Simulation summary

- KAs8 in P-3m1: r2SCAN net moment 0.00 μB/atom
- Rh2VGa in Fm-3m, cubic: r2SCAN net moment 0.00 μB/atom
- CsLi2AgPo2 in C2/m, monoclinic: r2SCAN+rVV10 volume 31.5 Å³/atom
- LuCo3B2 in P6/mmm, hexagonal: PBE energy of formation -0.52 eV/atom